Calculated properties

With r2SCAN+U+rVV10, we obtain for Sr2MgTeO6 [I4/m] a cell volume V (20 atoms) of 246.2 Å³.
Calculations on InGa2AlSb3As [P1] with HSE06 hybrid DFT yield a volume of the unit cell of 230.3 Å³ and a number of formula units Z of 1.
Calculations on Sr7Sn(BO3)6 [R-3] with HSE06 hybrid DFT yield a unit cell volume (hexagonal axes, 96 atoms) of 1267 Å³ and a volume per atom of 13.20 Å³.
Calculations on Cd4LaY [F-43m] with DFT-LDA yield a volume of the conventional unit cell (24 atoms) of 556.6 Å³.
Calculations on GePb₂ [I-4m2] with DFT (PBE) yield a volume of the unit cell of 442.2 Å³, a number of formula units Z of 4 and a volume per atom of 36.85 Å³.
Calculations on Ru₂BC [P-6m2] with DFT (PBEsol) yield a unit cell volume (Z = 4) of 156.4 Å³.
Calculations on Tl3(CO3)Cl [Cm] with DFT (PBEsol) yield a unit cell volume (Z = 4) of 669.8 Å³ and a volume per atom of 20.93 Å³.
With DFT (PBEsol), we obtain for BaNbCuAs₂ [I-4m2] a cell volume of 218.7 Å³, a number of formula units Z of 2 and a volume per atom of 21.87 Å³.
Calculations on wurtzite GaP with SevenNet-l3i5 (machine-learned potential) yield a unit cell volume of 83.68 Å³, a number of formula units Z of 2 and a volume per atom of 20.92 Å³.
Calculations on AcAlI [P-3m1] with r2SCAN+rVV10 yield a cell volume (Z = 2) of 216.1 Å³.
With HSEsol, we obtain for V₄CrNi [P4/mmm] a unit-cell volume of 71.54 Å³ and a number of atoms in the cell of 6.
With r2SCAN meta-GGA, we obtain for 2H-MoTe₂ [P6₃/mmc] a cell volume V (Z = 2) of 162.0 Å³.